| Formula | Symmetry | Functional | ε′(633 nm) | ε″(633 nm) |
|---|---|---|---|---|
| CaYNi2Si4 | Amm2 | r²SCAN | 4.1 | 13 |